Q: What does HSE06 + SOC give for CdGeAsP in I2<sub>1</sub>2<sub>1</sub>2<sub>1</sub>?
A: The undoped Seebeck coefficient (600 K) is -595 μV/K and the undoped Seebeck coefficient (900 K) is -397 μV/K.

Q: What does r2SCAN + SOC give for RbAu<sub>3</sub>Se<sub>2</sub> in P-3m1?
A: The undoped Seebeck coefficient (a, 900 K) is -41 μV/K and the undoped Seebeck coefficient (c, 900 K) is -301 μV/K.

Task: estimate the r2SCAN + SOC result for CaBi<sub>2</sub>O<sub>4</sub> in Imma.
Answer: undoped Seebeck coefficient (a, 900 K) 113 μV/K, undoped Seebeck coefficient (b, 900 K) 24 μV/K and undoped Seebeck coefficient (c, 900 K) -749 μV/K

Task: estimate the r2SCAN + SOC result for C<sub>5</sub>H<sub>4</sub>Cl<sub>2</sub>Cu<sub>3</sub>N<sub>3</sub> in P2<sub>1</sub>/m (remark: The undoped crystal's own electrons and holes change the coefficient by 10 μV/K or more up to 10¹⁸ per cm³ at 600 K and up to 10²⁰ at 900 K, and the second set's often at heavier doping and lower temperature too. Those values, of which some even have their sign reversed, hang on the gap, and on giving electrons and holes the same relaxation time. r2SCAN usually makes a gap too narrow. HSE06 gives these bands a gap of 2.11 eV; The holes are so heavy that they may hop rather than move in bands, which the calculation assumes).
Answer: undoped Seebeck coefficient (best conducting, 600 K) -698 μV/K, undoped Seebeck coefficient (best conducting, 900 K) -533 μV/K, undoped Seebeck coefficient (second, 600 K) -528 μV/K and undoped Seebeck coefficient (second, 900 K) -322 μV/K

Q: What does HSE06 + SOC give for Ca<sub>2</sub>As in I4/mmm?
A: The undoped Seebeck coefficient (a, 300 K) is -361 μV/K, the undoped Seebeck coefficient (a, 600 K) is -210 μV/K, the undoped Seebeck coefficient (a, 900 K) is -161 μV/K, the undoped Seebeck coefficient (c, 300 K) is 336 μV/K, the undoped Seebeck coefficient (c, 600 K) is 268 μV/K and the undoped Seebeck coefficient (c, 900 K) is 172 μV/K.

Q: What does r2SCAN + SOC give for Tm<sub>2</sub>NiAs<sub>2</sub> in P6<sub>3</sub>/mmc (remark: The undoped crystal's own electrons and holes change the coefficient by 10 μV/K or more up to 10²¹ per cm³ at 300 K, up to 10²¹ at 600 K and up to 10²¹ at 900 K, and the second set's often at heavier doping and lower temperature too. Those values, of which some even have their sign reversed, hang on the overlap, and on giving electrons and holes the same relaxation time. r2SCAN can close a real gap. In the DFT code and without spin-orbit coupling, HSE06 gives these bands no gap)?
A: The undoped Seebeck coefficient (300 K) is -10 μV/K, the undoped Seebeck coefficient (600 K) is -19 μV/K and the undoped Seebeck coefficient (900 K) is -25 μV/K.

Q: What does r2SCAN + SOC give for half-Heusler ScNiBi in F-43m (remark: The undoped crystal's own electrons and holes change the coefficient by 10 μV/K or more up to 10¹⁸ per cm³ at 300 K, up to 10²⁰ at 600 K and up to 10²⁰ at 900 K, and the second set's often at heavier doping and lower temperature too. Those values, of which some even have their sign reversed, hang on the gap, and on giving electrons and holes the same relaxation time. HSE06 gives these bands a gap of 0.18 eV)?
A: The undoped Seebeck coefficient (300 K) is 55 μV/K, the undoped Seebeck coefficient (600 K) is 9 μV/K and the undoped Seebeck coefficient (900 K) is -4 μV/K.

Q: What does HSE06 + SOC give for Bi<sub>2</sub>MgTe<sub>4</sub> in R-3m?
A: The undoped Seebeck coefficient (300 K) is -268 μV/K, the undoped Seebeck coefficient (600 K) is -130 μV/K and the undoped Seebeck coefficient (900 K) is -76 μV/K.

Task: estimate the r2SCAN + SOC result for Ca<sub>3</sub>In<sub>2</sub>P<sub>4</sub> in Pnnm.
Answer: undoped Seebeck coefficient (a, 600 K) 761 μV/K, undoped Seebeck coefficient (a, 900 K) 492 μV/K, undoped Seebeck coefficient (b, 600 K) 445 μV/K, undoped Seebeck coefficient (b, 900 K) 276 μV/K, undoped Seebeck coefficient (c, 600 K) -792 μV/K and undoped Seebeck coefficient (c, 900 K) -537 μV/K

Task: estimate the HSE06 + SOC result for Ga<sub>2</sub>SbP in P-4m2.
Answer: undoped Seebeck coefficient (a, 600 K) -186 μV/K, undoped Seebeck coefficient (a, 900 K) -142 μV/K, undoped Seebeck coefficient (c, 600 K) -306 μV/K and undoped Seebeck coefficient (c, 900 K) -183 μV/K

Task: estimate the r2SCAN + SOC result for YCuSnS3 in P21/m.
Answer: undoped Seebeck coefficient (best conducting, 900 K) -376 μV/K, undoped Seebeck coefficient (second, 900 K) -250 μV/K and undoped Seebeck coefficient (third, 900 K) -449 μV/K

Task: estimate the r2SCAN + SOC result for InSiTe<sub>3</sub> in C2/m (remark: The undoped crystal's own electrons and holes change the coefficient by 10 μV/K or more up to 10¹⁸ per cm³ at 600 K and up to 10¹⁹ at 900 K, and the second set's often at heavier doping and lower temperature too. Those values, of which some even have their sign reversed, hang on the gap, and on giving electrons and holes the same relaxation time. r2SCAN usually makes a gap too narrow. HSE06 gives these bands a gap of 0.91 eV).
Answer: undoped Seebeck coefficient (best conducting, 600 K) -38 μV/K, undoped Seebeck coefficient (best conducting, 900 K) -109 μV/K, undoped Seebeck coefficient (second, 600 K) 224 μV/K, undoped Seebeck coefficient (second, 900 K) 62 μV/K, undoped Seebeck coefficient (third, 600 K) -392 μV/K and undoped Seebeck coefficient (third, 900 K) -276 μV/K